First-principles data

Li2Cr3(P2O7)2 in #2
functional: r²SCAN+U
cell volume per atom: 11.4 Å3/atom